[GGA-PBEsol] Ge6Pb2O in P-3m1: density of states within about 0.2 eV of the Fermi energy = 0.381 states/eV per atom